According to RPA, on RPBE's structures, the (10-10) surface of Hf3Ni2Rh3B (space group P-62m) has a CO adsorption energy (RPA) of -1.21 eV.